{"compound": "Cs6WAs4", "space_group": "P63mc", "method": "r2SCAN+rVV10", "volume [Å³/atom]": 41.3}
{"compound": "Ba2Au7Ge", "space_group": "P-4m2", "method": "r²SCAN", "permittivity at 633 nm (ε1)": -4.5, "permittivity at 633 nm (ε2)": 22}